Simulation summary

At the DFT (r2SCAN) level, orthorhombic Cs$_{2}$CN$_{4}$ (space group Pnma, orthorhombic) shows a unit cell volume (Z = 4) of 691.6 Å³. According to Stillinger-Weber (force field), monoclinic CdS (cadmium sulfide) (space group Cm, monoclinic) has a cell volume (Z = 8) of 397.3 Å³ and a volume per atom of 24.83 Å³.